Computed values

According to r²SCAN+rVV10, zircon-type calcium chromate has a unit-cell volume of 322.4 Å³ and a number of formula units Z of 4.